NbCo2NiSi5 in P3m1 by PBEsol+DMFT → max. long-lived d moment (PM state) 0.038 μB, max. d-shell μ_inst 1.722 μB, quasi-particle mass in units of the bare band mass 1.092
manganese aluminum boride MAB phase, (100)-plane biaxial strain: -1.2% by PBEsol+DMFT → max. long-lived d moment (PM state) 0.395 μB, max. d-shell μ_inst 1.837 μB, quasi-particle mass in units of the bare band mass 1.544
TiCrP in P-62m, (0001)-plane biaxial strain: +0.8% by PBEsol+DMFT → max. long-lived d moment (PM state) 0.265 μB, max. d-shell μ_inst 1.926 μB, quasi-particle mass in units of the bare band mass 1.281
TiN in P-6m2, on the lattice of MoN by PBEsol+DMFT → max. long-lived d moment (PM state) 0.246 μB, max. d-shell μ_inst 1.434 μB, quasi-particle mass in units of the bare band mass 1.313
HfTi3C2N2 in P4mm, vanadium substitutional on Ti (site 1 of 3), substitution level 1/12 by PBEsol+DMFT → max. long-lived d moment (PM state) 0.930 μB, max. d-shell μ_inst 1.979 μB
Co3Ag4Cu in P2/m by PBEsol+DMFT → max. long-lived d moment (PM state) 1.526 μB, max. d-shell μ_inst 1.812 μB, quasi-particle mass in units of the bare band mass 6.319
Hf2FeSi in Pmmn by PBEsol+DMFT → max. long-lived d moment (PM state) 0.426 μB, max. d-shell μ_inst 1.815 μB, quasi-particle mass in units of the bare band mass 1.329
CrPd3 in I4/mmm by PBEsol+DMFT → max. long-lived d moment (PM state) 4.080 μB, max. d-shell μ_inst 4.211 μB